DFT results

| compound | symmetry | functional | result |
|---|---|---|---|
| NpPb$_{2}$TlCl$_{8}$ | Pmmm, no. 47 | r²SCAN+rVV10 | electron mass (along a) 11 m_e; electron mass (along b) 24 m_e |
| SrZrN2 | I41/amd | r²SCAN | electron mass (in the ab plane) 0.10 m_e; electron mass (along c) 1.6 m_e |
| NaNdGa4S8 | Fddd | r²SCAN | electron mass (along b) 0.60 m_e; electron mass (along a) 0.61 m_e; electron mass (along c) 1.1 m_e |
| Al$_{4}$La$_{2}$Ba$_{6}$O$_{15}$ | P2/c, no. 13 | r²SCAN | electron mass (at 2° from the normal to the bc plane) 0.53 m_e; electron mass (along b) 0.85 m_e; electron mass (at 2° from c) 0.90 m_e |
| Al$_{2}$MoO$_{10}$Se$_{2}$ | Pnma, no. 62 | r²SCAN | electron mass (along b) 9.6 m_e; electron mass (along a) 11 m_e; electron mass (along c) 13 m_e |
| PaLi$_{2}$Cs$_{2}$Se$_{4}$ | C2/m, no. 12 | r²SCAN+rVV10 | electron mass (along b) 3.2 m_e; electron mass (along c) 12 m_e |
| CsNa2Tl3Cl6 | C2/m | r²SCAN+rVV10 | electron mass (along b) 0.78 m_e; electron mass (normal to the bc plane) 8.6 m_e; electron mass (along c) 15 m_e |
| Ag$_{2}$BaGeSe$_{2}$S$_{2}$ | Fmm2, no. 42 | r²SCAN+rVV10 | electron mass (along b) 0.17 m_e; electron mass (along a) 0.18 m_e; electron mass (along c) 0.29 m_e |
| VOF | Ama2 | r²SCAN+U | electron mass (along c) 3.3 m_e; electron mass (along b) 4.0 m_e; electron mass (along a) 7.5 m_e |
| RuYH$_{5}$ | Immm, no. 71 | r²SCAN | electron mass (along a) 0.16 m_e; electron mass (along b) 4.8 m_e; electron mass (along c) 12 m_e |
| Ba5Nb4O15 | P-3m1 | r²SCAN | electron mass (in the ab plane) 1.1 m_e; electron mass (along c) 15 m_e |
| Mg3B7O13S | I-4c2 | r²SCAN | electron mass (in the ab plane) 7.8 m_e; electron mass (along c) 10 m_e |
| C10H8FNO4 | P-1 | r²SCAN+rVV10 | electron mass (at 3° from [01−1]) 3.9 m_e; electron mass (at 16° from [1−1−1]) 14 m_e; electron mass (at 14° from a) 40 m_e |
| Ta$_{2}$CuO$_{6}$ | Pmmm, no. 47 | r²SCAN | electron mass (along a) 0.98 m_e; electron mass (along b) 1.7 m_e |
| Ta$_{2}$SnO$_{6}$ | C2/m, no. 12 | r²SCAN | electron mass (along b) 0.57 m_e; electron mass (at 17° from [101]) 1.5 m_e; electron mass (along [10−1]) 12 m_e |
| ZnSiTeO$_{6}$ | P$\bar{3}$1c, no. 163 | r²SCAN | electron mass (in the ab plane) 0.33 m_e; electron mass (along c) 0.48 m_e |
| TiPbSiO$_{5}$ | C2/c, no. 15 | r²SCAN | electron mass (at 2° from c) 0.85 m_e; electron mass (at 2° from the normal to the bc plane) 14 m_e; electron mass (along b) 21 m_e |
| Ba2Ag2Te3 | C2/m | r²SCAN+rVV10 | electron mass (along b) 0.31 m_e; electron mass (at 13° from [101]) 0.34 m_e; electron mass (at 2° from [10−1]) 3.8 m_e |
| Li$_{6}$NI$_{2}$Br | I4/m, no. 87 | r²SCAN | electron mass (in the ab plane) 0.36 m_e; electron mass (along c) 0.32 m_e |
| RuCrTlO$_{6}$ | P312, no. 149 | r²SCAN | electron mass (in the ab plane) 2.8 m_e; electron mass (along c) 2.8 m_e |
| CsNa2VO4 | I-42m | r²SCAN | electron mass (in the ab plane) 2.0 m_e; electron mass (along c) 2.3 m_e |
| LiAgAl2Se4 | I-4 | r²SCAN | electron mass (in the ab plane) 0.22 m_e; electron mass (along c) 0.24 m_e |
| VHf$_{2}$NaF$_{11}$ | C2/m, no. 12 | r²SCAN+U | electron mass (along c) 2.2 m_e |
| Rb2WSCl5 | I4mm | r²SCAN+U+rVV10 | electron mass (in the ab plane) 4.5 m_e; electron mass (along c) 2.1 m_e |